compound  symmetry  method  remark  result
nickel cobalt iron sulfide Ni₄CoFeS₈  F4̄3m  r²SCAN  -  site-averaged Co spin moment ms in atom-centred spheres 1.97 μB; site-averaged Fe spin moment ms in atom-centred spheres 3.04 μB
Ta-Fe-Rh compound Ta₂FeRh  P4/mmm  r²SCAN  -  site-averaged Fe spin moment ms in atom-centred spheres 1.81 μB
Ti-Fe-Ni compound Ti₆FeNi  I4/mmm  r²SCAN  -  site-averaged Fe spin moment ms in atom-centred spheres 1.19 μB
Sc-Mg-Fe compound Sc₄Mg₃Fe  P4/mmm  r²SCAN  -  site-averaged Fe spin moment ms in atom-centred spheres 2.28 μB
Ta-Co-Cu compound TaCo₂Cu  P4/mmm  r²SCAN  With all its spins parallel, the crystal lies 4.2 meV per spin above this order in r2SCAN, which is far less than in the model. So its spins don't follow the model, and none of these values can be relied on  site-averaged Co spin moment ms in atom-centred spheres 0.50 μB
Ti-V-Cu compound Ti₂VCu  P4/mmm  r²SCAN  -  site-averaged V spin moment ms in atom-centred spheres 1.95 μB
Ti-Fe-Rh compound Ti₈FeRh₃  P4/mmm  r²SCAN  -  site-averaged Fe spin moment ms in atom-centred spheres 0.73 μB